Simulation summary

At the hybrid DFT (HSE06) level, AgInW2O8 (P2/c) shows a conventional cell volume of 306.5 Å³ and a number of atoms in the cell of 24.
At the DFT (r2SCAN) level, ScZr3Ni2 (Pmc21) shows a conventional cell volume of 229.9 Å³, a number of formula units Z of 2 and a volume per atom of 19.16 Å³.
At the DFT (PBEsol) level, Ag2Ni3Sn2 (C2/m) shows a conventional cell volume of 233.2 Å³ and a number of atoms in the cell of 14.
According to MACE-MPA-0 (machine-learned potential), PtFe2Ni (R-3m) has a conventional cell volume (hexagonal axes, Z = 3) of 156.9 Å³.